Rb3Ta3O6(BO3)2 (P-62m) | r²SCAN | ΔEf: -2.9 eV atom⁻¹
L21 Pd2TiAl | GGA-PBE | ΔEf: -0.8 eV atom⁻¹